{"compound": "rhombohedral Mo2Ti3Si2C7", "space_group": "R3m, No. 160", "method": "HSE12", "conventional cell volume (hexagonal axes, Z = 3) [Å³]": 504.0}
{"compound": "hexagonal WTaSe4", "space_group": "P-6m2, No. 187", "method": "rev-vdW-DF2", "conventional cell volume [Å³]": 127.6, "number of atoms in the cell": 6}
{"compound": "tetragonal InPt2Hf2", "space_group": "P4/mbm, No. 127", "method": "DFT-r2SCAN", "cell volume [Å³]": 191.3, "number of formula units Z": 2}
{"compound": "orthorhombic ordered WSi0.5Ge1.5", "space_group": "Amm2, No. 38", "method": "PET-MAD-S 1.6 (machine-learned potential)", "volume of the unit cell [Å³]": 175.1, "number of atoms in the cell": 12, "volume per atom [Å³]": 14.59}
{"compound": "tetragonal CaMg2NBi", "space_group": "P4/mmm, No. 123", "method": "DFT-r2SCAN", "cell volume [Å³]": 95.65, "number of atoms in the cell": 5}
{"compound": "orthorhombic ordered YIn0.5Ga1.5", "space_group": "Fmmm, No. 69", "method": "DFT-r2SCAN", "cell volume V [Å³]": 1070, "number of atoms in the cell": 48}
{"compound": "rhombohedral GdNaTe2", "space_group": "R-3m, No. 166", "method": "DFT-r2SCAN", "unit-cell volume (hexagonal axes) [Å³]": 387.7, "number of formula units Z": 3, "volume per atom [Å³]": 32.31}
{"compound": "cubic B2O3", "space_group": "I2_13, No. 199", "method": "DFT-r2SCAN", "cell volume V (Z = 12) [Å³]": 2622}
{"compound": "orthorhombic ZnHg3Te4", "space_group": "Amm2, No. 38", "method": "Stillinger-Weber (force field)", "unit cell volume [Å³]": 516.6, "number of formula units Z": 2}
{"compound": "monoclinic Pt2GeSi", "space_group": "P2_1/c, No. 14", "method": "MACE-MPA-0 (machine-learned potential)", "unit cell volume [Å³]": 256.6, "number of formula units Z": 4, "volume per atom [Å³]": 16.04}
{"compound": "rhombohedral PbHgSeTe", "space_group": "R3m, No. 160", "method": "PET-MAD-S 1.6 (machine-learned potential)", "unit cell volume (hexagonal axes, 12 atoms) [Å³]": 457.0}
{"compound": "rock-salt CaSe", "method": "HISS", "cell volume V (Z = 4) [Å³]": 209.4, "volume per atom [Å³]": 26.18}
{"compound": "tetragonal ZnTi5", "space_group": "P4/mmm, No. 123", "method": "DFT-PBEsol", "cell volume V (6 atoms) [Å³]": 96.83, "volume per atom [Å³]": 16.14}
{"compound": "rhombohedral InScS2", "space_group": "R3m, No. 160", "method": "DFT-r2SCAN", "cell volume (hexagonal axes) [Å³]": 272.8, "number of formula units Z": 3, "volume per atom [Å³]": 22.73}
{"compound": "trigonal Co2RuMo3Si3", "space_group": "P3m1, No. 156", "method": "DFT-r2SCAN", "unit cell volume (Z = 1) [Å³]": 133.4}
{"compound": "trigonal LuYbRbF6", "space_group": "P3m1, No. 156", "method": "DFT-r2SCAN", "volume of the conventional unit cell [Å³]": 144.5, "number of formula units Z": 1}